First-principles data

rhombohedral NbKO$_{3}$; r²SCAN+rVV10; magnetic moment per atom: 0.0 Bohr magnetons per atom
TmMg3 (P63/mmc); GGA-PBE (remark: 4f moments left out); magnetic moment per atom: 0.0 Bohr magnetons per atom
Ti$_{2}$NdNaO$_{6}$ (Cmcm); r²SCAN (remark: 4f moments left out); magnetic moment per atom: 0.0 Bohr magnetons per atom
K2MgF4 (Fd-3m); r²SCAN; magnetic moment per atom: 0.0 Bohr magnetons per atom